{"compound": "MnS2", "space_group": "#186", "method": "DFT (LDA)", "heat of formation [eV per atom]": -0.6, "experiment": "MnS2 (Pa-3): formation enthalpy = -53.5 kcal/mol (298 K)"}
{"compound": "TaYbBa2O6", "space_group": "#225", "method": "r2SCAN, corrected for spin-orbit coupling", "heat of formation [eV per atom]": -3.4}
{"compound": "ordered Sn0.5Si0.5HfO4", "space_group": "#12", "method": "DFT-PBEsol", "heat of formation [eV per atom]": -2.8}
{"compound": "Ta2Am2O7", "space_group": "#227", "method": "DFT (r2SCAN)", "heat of formation [eV per atom]": -3.1}
{"compound": "In2AgNiPd", "space_group": "#156", "method": "DFT-PBEsol", "heat of formation [eV per atom]": -0.2}
{"compound": "La6N2H4As5", "space_group": "#14", "method": "r2SCAN+D4", "heat of formation [eV per atom]": -1.3}
{"compound": "WLi2SiN4", "space_group": "#82", "method": "DFT (r2SCAN)", "heat of formation [eV per atom]": -1.0}
{"compound": "GaPt2Ca2", "space_group": "#71", "method": "WC", "remark": "doubtful: it includes the strain energy of another functional's geometry", "heat of formation [eV per atom]": -1.0}
{"compound": "NiSr4", "space_group": "#221", "method": "DFT (r2SCAN)", "heat of formation [eV per atom]": 0.0}
{"compound": "Zr2Si", "space_group": "#129", "method": "AM05", "remark": "doubtful: it includes the strain energy of another functional's geometry", "heat of formation [eV per atom]": -0.7, "experiment": "Zr2Si (CuAl2 type, I4/mcm): formation enthalpy = -50 kcal/mol (298 K)"}
{"compound": "CdLaCsS3", "space_group": "#63", "method": "DFT-PBEsol", "heat of formation [eV per atom]": -1.5}
{"compound": "SnIn5SbAs2Te", "space_group": "#1", "method": "DFT-PBEsol", "heat of formation [eV per atom]": -0.1}
{"compound": "C8H9FN2O3", "space_group": "P-1", "method": "DFT (LDA)", "remark": "doubtful: it includes the strain energy of another functional's geometry", "heat of formation [eV per atom]": -0.6}
{"compound": "Al4NiPt2Co", "space_group": "#47", "method": "DFT-PBEsol", "heat of formation [eV per atom]": -0.8}
{"compound": "NbO2F", "space_group": "#82", "method": "DFT (r2SCAN)", "heat of formation [eV per atom]": -3.1}
{"compound": "Rh5Y2B4", "space_group": "#69", "method": "DFT (r2SCAN)", "heat of formation [eV per atom]": -0.8}
{"compound": "LaFe0.25Ni0.75O3", "space_group": "#167", "system": "random mixed crystal", "method": "r2SCAN+U", "remark": "One of its two starts of the spins gave no result, and may have been far lower, so its energies are only upper limits", "heat of formation [eV per atom]": -2.6}
{"compound": "Si4GeSSe9", "space_group": "Cm", "method": "r2SCAN+D3(BJ)", "heat of formation [eV per atom]": -0.4}
{"compound": "Zr2HfCN2", "space_group": "#44", "method": "DFT (r2SCAN)", "heat of formation [eV per atom]": -1.7}
{"compound": "ErLa9O15", "space_group": "#1", "method": "hybrid DFT (HSE06)", "heat of formation [eV per atom]": -3.5}
{"compound": "CoV2Ti8", "space_group": "#12", "method": "DFT (r2SCAN)", "heat of formation [eV per atom]": 0.0}
{"compound": "Sn3Ge2SiN8", "space_group": "R3m", "method": "WC", "remark": "doubtful: it includes the strain energy of another functional's geometry", "heat of formation [eV per atom]": -0.1}
{"compound": "PdRuYLa", "space_group": "#216", "method": "DFT-PBEsol", "heat of formation [eV per atom]": -0.4}
{"compound": "LuBaHO2", "space_group": "#1", "method": "DFT (r2SCAN)", "heat of formation [eV per atom]": -2.7}
{"compound": "Zr0.5Sc0.5Ni2Sn", "space_group": "#225", "system": "random mixed crystal", "method": "DFT (r2SCAN)", "heat of formation [eV per atom]": -0.5}
{"compound": "SnGaInCdO6", "space_group": "#146", "method": "hybrid DFT (HSE06)", "heat of formation [eV per atom]": -1.6}
{"compound": "ScTa5C5", "space_group": "Cm", "method": "DFT (r2SCAN)", "heat of formation [eV per atom]": -0.8}
{"compound": "CoScB4", "space_group": "#55", "method": "DFT (r2SCAN)", "heat of formation [eV per atom]": -0.7}
{"compound": "Mn2Ir6B", "space_group": "Fm-3m", "method": "DFT (r2SCAN)", "heat of formation [eV per atom]": -0.3}
{"compound": "CuNi9Ti2", "space_group": "#123", "method": "DFT (r2SCAN)", "heat of formation [eV per atom]": -0.3}
{"compound": "Sn2TiTe6", "space_group": "R-3", "method": "mBEEF", "remark": "doubtful: it includes the strain energy of another functional's geometry", "heat of formation [eV per atom]": -0.3}
{"compound": "Pb4Mn", "space_group": "#69", "method": "DFT-PBEsol", "remark": "not the ground state", "heat of formation [eV per atom]": 0.3}